1. La2SeS2 [Pnma]: DFT-r2SCAN unit cell volume (Z = 4) 531.0 Å³
2. Ti3Ru2Au [P4/mmm]: DFT-r2SCAN unit cell volume 91.91 Å³, number of formula units Z 1, volume per atom 15.32 Å³
3. FeCoB2 [P21/m]: DFT-PBE unit cell volume (Z = 2) 62.82 Å³
4. RbGeCl3 [P-3m1, trigonal]: r2SCAN+rVV10 unit cell volume (Z = 2) 314.2 Å³
5. KLaGeO4 [Pnma, orthorhombic]: r2SCAN+rVV10 unit cell volume (28 atoms) 471.0 Å³
6. AlInGa2PSb3 [P1, triclinic]: DFT (LDA) unit cell volume 217.4 Å³, number of formula units Z 1
7. cristobalite-type BAsO4: DFT-r2SCAN unit cell volume (12 atoms) 137.6 Å³
8. YInS3 [Cm]: BEEF-vdW unit cell volume 272.3 Å³, number of formula units Z 2
9. Be2CdSe3 [Cc]: DFT-r2SCAN unit cell volume (24 atoms) 492.0 Å³
10. BaMgO2 [I-42d, tetragonal]: HSEsol unit cell volume 252.3 Å³, number of atoms in the cell 16
11. La8ZnSi2 [C2/m, monoclinic]: DFT-r2SCAN unit cell volume 659.3 Å³, number of formula units Z 2
12. W2GaP [P4mm, tetragonal]: DFT-HSE06 unit cell volume 58.27 Å³, number of atoms in the cell 4